1. La2RhBi4 (space group P-4m2), (001) surface, ending in 2 Bi over La: r2SCAN+rVV10 work function 5.0 eV
2. LaScSi (lanthanum scandium silicide) (space group I4/mmm), (101) slab, top layer La, then Sc: r²SCAN work function 2.9 eV
3. A15 Mo3Pt(111): r²SCAN work function 4.3 eV
4. Sr-Be compound SrBe13 (space group Fm-3c), (110) slab, top layer Be, then 2 Be: r²SCAN work function 4.4 eV
5. Fe2MnGe (iron manganese germanide) (space group P4/mmm), (100) slab, top layer FeMn, then FeGe: r²SCAN work function 4.3 eV
6. Pt2Al3Si (platinum aluminum silicide) (space group P4/nmm), (101) slab: r²SCAN work function 4.4 eV
7. Sn2Te3 (tin telluride) (space group R-3m), freestanding sheet, 2-layer: LDA work function 5.0 eV
8. HfTaVC2 (hafnium tantalum vanadium carbide) (space group R3m), (11-20) slab, film thickness 6.2 Å: HSE03 work function 3.3 eV
9. beta-Nb2C (space group P-31m), (10-10) surface, 15.6 Å film: r2SCAN+SOC work function 3.5 eV
10. Cu2SnTeS2 (space group Cmc21), (010) surface: r²SCAN work function 5.1 eV
11. Y3Co2Ge4 (yttrium cobalt germanide) (space group C2/m), (100) slab, top layer Ge, then Y: r²SCAN work function 3.5 eV
12. GdFe4B (gadolinium iron boride) (space group P6/mmm), (10-10) slab, top layer Gd2Fe2, then FeB: r²SCAN work function 3.6 eV
13. NiSi2 (space group Fm-3m), (110) surface, no spin: LDA work function 4.8 eV [experiment: NiSi2 (Fm-3m): work function = 5.03 eV]
14. Y-Sc-Ir compound Y3ScIr4 (space group P4/mmm), (110) slab, film thickness 9.3 Å: PBEsol work function 3.8 eV
15. Sc4InGaN2 (scandium indium gallium nitride) (space group P-6m2), (11-20) slab, film thickness 8.0 Å: PBEsol work function 2.9 eV
16. Fe-Ni compound Fe4Ni3 (space group P-1), (221) slab: r²SCAN work function 4.9 eV
17. Ca-Mg-Pt-Al compound CaMgPt2Al2 (space group P-3m1), (10-10) slab, film thickness 7.6 Å: MS-B86bl work function 4.2 eV
18. NiAuIn2 (space group P-3m1), (10-11) surface, ending in Ni over In: r²SCAN work function 4.1 eV
19. CuMnS2 (space group I-42d), (102) surface: r²SCAN work function 5.7 eV
20. Ni-Cu-Al compound NiCu2Al2, slab cut parallel to the (0001) plane, approximately 10 Å thick, indexed in the ordered unit cell, with Mg on the outermost Al sites: r²SCAN (remark: doubtful) work function 4.2 eV
21. La3C3Cl2(102) (space group P2_1/c), top layer La, then LaC2Cl: r²SCAN work function 2.1 eV
22. pyrite-type PtO2(111), film thickness 8.5 Å: WC work function 6.6 eV
23. Ba-In compound BaIn (space group Cmcm), (130) slab: r2SCAN+rVV10 work function 2.3 eV
24. YPd5As (yttrium palladium arsenide) (space group P4/mmm), (101) slab, top layer Pd, then Pd and YAs: r²SCAN work function 4.2 eV
25. Ca-Mg-Ag compound CaMg8Ag4 (space group I4/mmm), (001) slab: r²SCAN work function 3.8 eV
26. Rh-Al compound Rh7Al3 (space group C2/m), (100) slab, film thickness 12.8 Å: r2SCAN-L work function 4.7 eV
27. CoGaGe (cobalt gallium germanide) (space group F-43m), (110) slab, film thickness 11.8 Å: PBEsol work function 4.7 eV
28. Ti-Al compound Ti2Al (space group P-62m), (10-10) slab, film thickness 8.7 Å: r2SCAN+D3(BJ)-ATM work function 3.4 eV
29. Ti-V-Mn compound Ti2V2Mn (space group I4/mmm), (110) slab, film thickness 4.3 Å: r2SCAN+rVV10 (remark: doubtful) work function 4.5 eV
30. C8H8DyNO9 (space group P-1), (101) surface, ending in O over O and H: r2SCAN+rVV10 work function 3.2 eV
31. Mn-Pd-Al compound MnPd3Al4 (space group P4/mmm), (110) slab, film thickness 8.4 Å: PBEsol work function 4.8 eV
32. Gd-Ni-Zn compound GdNiZn (space group P-62m), (10-10) slab, top layer a half layer of Zn, then Ni: r²SCAN work function 3.7 eV